According to DFT-HSE06, triclinic TcP$_4$ (space group P$\bar{1}$) has a theoretical minimum direct band gap of 1.05 eV.
According to DFT-HSE06, Hf2SrBaO6 (space group #26) has a theoretical minimum direct band gap of 5.44 eV.
According to DFT-r2SCAN, rhombohedral LiCaH$_3$ (space group R$\bar{3}$c) has a theoretical minimum direct band gap of 3.09 eV.
At the DFT-HSE06 level, monoclinic ThTiCl$_8$ (space group C2) shows a theoretical minimum direct band gap of 3.55 eV.